Formula	Space group	System	Method	Remark	Result
ZrTa2PdZn2	I4mm, no. 107	-	PET-MAD-S 1.6 (machine-learned potential)	-	heat of formation -0.08 eV per atom
ScHf3N4	Pm-3m, no. 221	neutral N vacancy defect	DFT-r2SCAN	-	net moment change per monovacancy (ΔM_vac) 0.00 μ_B
RbNa2CeCl6	R3, no. 146	-	r2SCAN+U	-	zz component of the Rb electric-field-gradient tensor in its principal axis system 2.44 ×10²¹ V/m²; EFG asymmetry (Rb) 0.00; absolute value of eQV_zz/h at the rubidium nucleus 7.89 MHz; position of the highest-frequency peak in the rubidium NQR spectrum 3.95 MHz
SrAuP(100)	Cmc21, no. 36	12.0 Å film	DFT-PBEsol	-	E_vac − E_VBM 4.22 eV
double perovskite Ba2InNbO6	-	-	DFT-r2SCAN	-	elastic constant C11 274 GPa; elastic constant C12 98.1 GPa; elastic constant C44 87.0 GPa
chalcopyrite ZnSiP2	-	-	DFT-r2SCAN	-	powder SHG coefficient 44.3 pm/V; d_max for E(2ω) ∥ E(ω) 60.5 pm/V; Miller's rule coefficient Δ 0.072 pm/V
ordered AgGa0.5Al0.5	Pmm2, no. 25	-	DFT-r2SCAN	-	interband ε_2 at 3 eV 14; interband ε_2 at 5 eV 3.3
K2SnSe3	P-1, no. 2	Mössbauer hyperfine parameters of 119Sn	r2SCAN+rVV10	-	Sn isomer shift δ (vs. CaSnO3 or SnO2) 1.51 mm/s; quadrupolar splitting for Sn 1.13 mm/s; zz component of the Sn electric-field-gradient tensor in its principal axis system 11.8 ×10²¹ V/m²; EFG asymmetry (Sn) 0.99
CsK8Br	P4/nmm, no. 129	-	optB86b-vdW	-	cell volume per atom 65.9 Å³/atom
AuAg4	I4/m, no. 87	-	DFT-PBEsol	-	lowest q = 0 optical phonon frequency ν_opt (minus sign if imaginary) 92.97 cm-1
Fe4GaAl5	Pmmm	-	DFT-r2SCAN	-	elastic constant C44 112 GPa; elastic constant C55 97.7 GPa; elastic constant C66 127 GPa
Ba3O2F	Immm, no. 71	-	DFT-r2SCAN	-	zz component of the O electric-field-gradient tensor in its principal axis system 0.32 ×10²¹ V/m²; EFG asymmetry (O) 0.85; absolute value of eQV_zz/h at the oxygen nucleus 0.199 MHz; position of the highest-frequency peak in the oxygen NQR spectrum 0.054 MHz; zz component of the F electric-field-gradient tensor in its principal axis system 0.23 ×10²¹ V/m²; EFG asymmetry (F) 0.81
ScCo3GeC	P6/mmm	-	DFT-r2SCAN	metallic, and in good metals electrons carry most of the heat	bulk-to-shear modulus ratio 1.96; v_l 6.93 km/s; shear sound velocity 3.82 km/s; Debye-averaged speed of sound 4.26 km/s; T_Debye 562 K; minimum lattice thermal conductivity κ_min 1.6 W/(m·K)
AuSnTe	P3m1, no. 156	-	r2SCAN+rVV10	-	DOS at E_F with SOC 0.38 per eV per atom
SrY2Si3O10	P-1, no. 2	Li dopant on a Sr site	r2SCAN with HSE06 band edges	further charges may be stable	emission linewidth at 300 K for electron capture by the 0 charge state 0.79 eV
Li2GdScF8	I-4	-	DFT-r2SCAN	-	hull distance 8 meV per atom; E_coh per atom 5.46 eV per atom; mass density 4.48 g cm⁻³